## LuB6O9(OH)3 (R3c)
r²SCAN results
number of electrons in occupied 2p states per B atom: 1.1
mean energy of the filled boron 2p states measured from the valence band edge: -5.01 eV
number of electrons in occupied 2p states per O atom: 4.9
mean energy of the filled oxygen 2p states measured from the valence band edge: -3.02 eV

## La2Pd4GaSb3 (P-4m2)
r²SCAN results
number of electrons in occupied 5p states per Sb atom: 3.4
occupied Sb 5p band center relative to the Fermi level: -3.52 eV

## La2Ni3P (Fmmm)
r²SCAN results
number of electrons in occupied 5d states per La atom: 2.2
occupied La 5d band center relative to the Fermi level: -2.49 eV
number of electrons in occupied 4f states per La atom: 0.2
occupied La 4f band center relative to the Fermi level: -1.71 eV
number of electrons in occupied 3d states per Ni atom: 8.9
occupied Ni 3d band center relative to the Fermi level: -1.83 eV

## TlMnInBr6 (P-31c)
r²SCAN+U+rVV10 results
number of electrons in occupied 6s states per Tl atom: 2.0
mean energy of the filled thallium 6s states measured from the valence band edge: -3.47 eV
number of electrons in occupied 6p states per Tl atom: 0.8
number of electrons in occupied 3d states per Mn atom: 5.2
mean energy of the filled manganese 3d states measured from the valence band edge: -3.32 eV
number of electrons in occupied 5s states per In atom: 0.9

## Cr2Ni9Ga (P4/mmm)
r²SCAN results
number of electrons in occupied 4p states per Ga atom: 2.6
occupied Ga 4p band center relative to the Fermi level: -4.41 eV

## InCrBr6 (C2)
r²SCAN+U+rVV10 results
number of electrons in occupied 5s states per In atom: 0.9
mean energy of the filled indium 5s states measured from the valence band edge: -5.80 eV
number of electrons in occupied 5p states per In atom: 1.5
number of electrons in occupied 3d states per Cr atom: 4.5
mean energy of the filled chromium 3d states measured from the valence band edge: -2.09 eV
number of electrons in occupied 4p states per Br atom: 5.3

## CaAg4Zn2 (I4/mmm)
r²SCAN results
number of electrons in occupied 4d states per Ag atom: 9.9
occupied Ag 4d band center relative to the Fermi level: -5.19 eV
number of electrons in occupied 3d states per Zn atom: 10
occupied Zn 3d band center relative to the Fermi level: -7.57 eV

## Ca2HfNbN4 (P2/m)
r²SCAN results
number of electrons in occupied 5d states per Hf atom: 2.1
occupied Hf 5d band center relative to the Fermi level: -4.58 eV
number of electrons in occupied 4d states per Nb atom: 3.1
occupied Nb 4d band center relative to the Fermi level: -4.53 eV
number of electrons in occupied 2p states per N atom: 4.4
occupied N 2p band center relative to the Fermi level: -4.12 eV

## Er2CrS4 (Pca2_1)
r²SCAN results
number of electrons in occupied 5d states per Er atom: 1.8
number of electrons in occupied 3d states per Cr atom: 4.7
mean energy of the filled chromium 3d states measured from the valence band edge: -2.09 eV
number of electrons in occupied 3p states per S atom: 4.8
mean energy of the filled sulfur 3p states measured from the valence band edge: -3.86 eV

## ScMoAl (Amm2)
r²SCAN results
number of electrons in occupied 3d states per Sc atom: 1.7
occupied Sc 3d band center relative to the Fermi level: -1.48 eV
number of electrons in occupied 4d states per Mo atom: 5.5
occupied Mo 4d band center relative to the Fermi level: -1.99 eV
number of electrons in occupied 3p states per Al atom: 2.4
occupied Al 3p band center relative to the Fermi level: -2.88 eV

## Ti5InGa4 (P4/mmm)
r²SCAN results
number of electrons in occupied 3d states per Ti atom: 3.0
occupied Ti 3d band center relative to the Fermi level: -1.44 eV
number of electrons in occupied 5s states per In atom: 1.0
occupied In 5s band center relative to the Fermi level: -6.48 eV
number of electrons in occupied 5p states per In atom: 2.4
occupied In 5p band center relative to the Fermi level: -3.35 eV

## BaLaAg2 (P2_1/m)
r²SCAN results
number of electrons in occupied 5p states per Ba atom: 6.0
occupied Ba 5p band center relative to the Fermi level: -14.17 eV
number of electrons in occupied 5d states per La atom: 2.4
occupied La 5d band center relative to the Fermi level: -1.44 eV
number of electrons in occupied 4f states per La atom: 0.1
occupied La 4f band center relative to the Fermi level: -1.74 eV